DFT results

* monoclinic HfO2 in P21/c, Sc on Hf's site next to Si on Hf's site: HSE06 (remark: some electrons of Sc_Hf–Si_Hf(-3) may be the host's own) total magnetisation (charge state -3) 0 Bohr magnetons